First-principles data

* FeNi2Rh (I4/mmm): r2SCAN 450 nm reflectance 68 %, 550 nm reflectance 66 %, 633 nm reflectance 66 %, 650 nm reflectance 66 %
* PtCu₅ (C2/m, No. 12): r2SCAN 450 nm reflectance 58 %, 550 nm reflectance 62 %, 633 nm reflectance 67 %, 650 nm reflectance 67 %
* ErCu4Cd (F-43m): r2SCAN 450 nm reflectance 54 %, 550 nm reflectance 66 %, 633 nm reflectance 68 %, 650 nm reflectance 67 %
* CoPd (Cmmm, No. 65): r2SCAN 450 nm reflectance 60 %, 550 nm reflectance 62 %, 633 nm reflectance 62 %, 650 nm reflectance 63 %
* FeNiPt₄ (Cmmm, No. 65): r2SCAN 450 nm reflectance 67 %, 550 nm reflectance 70 %, 633 nm reflectance 70 %, 650 nm reflectance 70 %
* GaSnSe (R-3m): r2SCAN+rVV10 450 nm reflectance 30 %, 550 nm reflectance 34 %, 633 nm reflectance 32 %, 650 nm reflectance 30 %
* Y₃HfBi₅ (P6₃/mcm, No. 193): r2SCAN+rVV10 450 nm reflectance 53 %, 550 nm reflectance 58 %, 633 nm reflectance 53 %, 650 nm reflectance 52 %
* Ca₂Cu₃In (Fmmm, No. 69): r2SCAN 450 nm reflectance 58 %, 550 nm reflectance 62 %, 633 nm reflectance 67 %, 650 nm reflectance 67 %
* ScZr2In (I4/mmm): r2SCAN 450 nm reflectance 57 %, 550 nm reflectance 55 %, 633 nm reflectance 60 %, 650 nm reflectance 60 %
* NiCu2Au (P4/mmm): r2SCAN 450 nm reflectance 58 %, 550 nm reflectance 64 %, 633 nm reflectance 66 %, 650 nm reflectance 66 %
* Sr₅Au₂N₂ (C2/m, No. 12): r2SCAN+rVV10 450 nm reflectance 29 %, 550 nm reflectance 39 %, 633 nm reflectance 39 %, 650 nm reflectance 37 %
* Ca₂ZnBiN (P4/mmm, No. 123): r2SCAN 450 nm reflectance 42 %, 550 nm reflectance 38 %, 633 nm reflectance 35 %, 650 nm reflectance 34 %